rhombohedral CdAl₄As₄S (R3m) | DFT (r2SCAN) | volume of the unit cell (hexagonal axes): 698.1 Å³ | number of formula units Z: 3 | volume per atom: 23.27 Å³
rhombohedral SnBiSbTe₄ (R3m) | PBE+rVV10L | volume of the unit cell (hexagonal axes, 21 atoms): 700.2 Å³
monoclinic Rb₂Cu₃FeF₁₂ (C2/m) | r²SCAN+U | volume of the unit cell (36 atoms): 534.6 Å³
cubic Mg₂HgGe (Fm3̄m) | hybrid DFT (HSE06) | volume of the unit cell: 322.4 Å³ | number of formula units Z: 4 | volume per atom: 20.15 Å³
PtPdNiSi3 (Pm) | DFT (PBEsol) | volume of the unit cell: 159.0 Å³ | number of formula units Z: 2 | volume per atom: 13.25 Å³
rhombohedral Sc₂YSe (R3m) | MS1 | volume of the unit cell (hexagonal axes): 310.0 Å³ | number of formula units Z: 3
spinel ZnCr₂Se₄ | PBE0 | volume of the unit cell (Z = 8): 1172 Å³
cubic NbV (Pm3̄m) | BLYP | volume of the unit cell (Z = 1): 33.00 Å³
hexagonal MoAl₅ (P6̄2m) | hybrid DFT (HSE06) | volume of the unit cell (Z = 1): 92.00 Å³
monoclinic TiMoNi₂Si₄ (P2/m) | MACE-MPA-0 (machine-learned potential) | volume of the unit cell (8 atoms): 105.7 Å³ | volume per atom: 13.22 Å³
TiAs4 (Cmmm) | r²SCAN+D3(BJ) | volume of the unit cell: 194.3 Å³ | number of formula units Z: 2
RuSi2 (Fm-3m) | CHGNet 0.3.0 (machine-learned potential) | volume of the unit cell (Z = 4): 189.0 Å³
tetragonal Hf₄CO₃ (P4/mmm) | DFT (r2SCAN) | volume of the unit cell: 95.26 Å³ | number of atoms in the cell: 8 | volume per atom: 11.91 Å³
monoclinic SnSi₃Ge₄ (Cm) | PET-MAD-S 1.6 (machine-learned potential) | volume of the unit cell: 738.7 Å³ | number of formula units Z: 4
tetragonal Ni₂CuSn (I4/mmm) | PET-MAD-S 1.6 (machine-learned potential) | volume of the unit cell (Z = 2): 103.1 Å³
tetragonal yttrium orthoscandate (I4/mcm) | DFT (PBEsol) | volume of the unit cell (20 atoms): 242.6 Å³ | volume per atom: 12.13 Å³
orthorhombic BaSrPt₂Pb₆ (Amm2) | PET-OMat-S (machine-learned potential) | volume of the unit cell: 612.9 Å³ | number of formula units Z: 2
trigonal PtSnTe₃S (P3m1) | r²SCAN+rVV10 | volume of the unit cell: 158.0 Å³ | number of atoms in the cell: 6 | volume per atom: 26.33 Å³
NaTaO3 (R-3) | DFT (PBE) | volume of the unit cell (hexagonal axes): 400.2 Å³ | number of atoms in the cell: 30
trigonal TiWN (P31m) | MACE-MPA-0 (machine-learned potential) | volume of the unit cell: 109.8 Å³ | number of atoms in the cell: 9
monoclinic FeCl₂·2H₂O (Cm) | r²SCAN+U+rVV10 | volume of the unit cell (36 atoms): 479.2 Å³
YAl2Si2 (P-3m1) | DFT-LDA | volume of the unit cell (Z = 1): 95.91 Å³
HfSn3C4 (P-43m) | DFT (PBE) | volume of the unit cell (8 atoms): 131.1 Å³
CsNaMnTe2 (I-4m2) | DFT (PBEsol) | volume of the unit cell: 338.1 Å³ | number of atoms in the cell: 10